With r2SCAN+rVV10, we obtain for PbEu2SnTe4 (space group P4/mmm) an in-plane electron effective mass m*ab of 0.21 m_0 and an electron effective mass along the c axis of 0.86 m_0.
Calculations on ZrTiN2 (space group P-3m1) with HSE06 yield a near-Fermi-level density of states (DOS, window half-width ≈ 0.4 eV) of 0.301 states/eV per atom.
Calculations on V2PtC (space group P63/mmc) (non-spin-polarized) with r2SCAN yield a crystal density of 10.96 g/cc, a cohesive energy per atom of 6.30 eV per atom and a DOS at EF of 0.564 per eV per atom.
Calculations on HfIr2Ga (space group I4/mmm) with PET-OMat-S (machine-learned potential) yield a volume per atom of 16 Å³ per atom.
Calculations on CaZn2WN4 (space group Pmn21) with r2SCAN yield a magnitude of CQ(Zn) of 5.48 MHz, a maximum zinc nuclear quadrupole resonance (NQR) frequency of 1.63 MHz, a Vzz(W) of -16.2 ×10²¹ V/m² and an EFG asymmetry parameter η at the W site of 0.14.
Calculations on BaPd2SnBi (space group P21/m) with r2SCAN+rVV10 yield a theoretical band gap including spin-orbit coupling of 0.00 eV.
With r2SCAN+rVV10, we obtain for a-Bi0.69La0.22Ti0.09O1.55 (remark: a learned potential made the glass) a mass per unit volume of 7.586 g/cc, an elastic modulus of 49.895 GPa, an average number of nearest neighbors per cation of 5.300, an average bond length of 2.294 Å and a ΔEf of -2.033 eV per atom.
Calculations on Gd3ZnAlS7 (space group P63) with r2SCAN yield a ΔEf of -1.9 eV per atom.
Calculations on KTiBr4 (space group P-1) with r2SCAN+U+rVV10 yield an energy above the hull (EAH) of 10 meV per atom and a crystal density of 3.59 g/cc.
Calculations on HfTi2N (space group Cmmm) with r2SCAN yield an EPC constant λ of 0.24, a relative contribution of the three lowest phonon branches to λ of 38 %, a superconducting critical temperature Tc of 0.00 K, an anisotropic superconducting transition temperature of 0.00 K, an electronic specific heat coefficient γ including electron-phonon enhancement of 4.5 mJ/(K² mol of formula units) and a total density of states at EF (spin up + spin down) of 0.39 per eV per atom.
Calculations on InGaAs2(112) [P-4m2] [zincblende (110)] on top of BiScO3(010) [Cc] with r2SCAN+rVV10 yield an interfacial work of separation of 0.825 J/m², a shortest distance across the interface of 1.82 Å and a potential step due to the interface dipole of 0.541 eV.
With r2SCAN, we obtain for Nb3FeB7 (space group Cmcm) a B–B nearest-neighbor distance of 1.71 Å, a shortest Fe–B bond length of 2.15 Å and a shortest Nb–B bond length of 2.38 Å.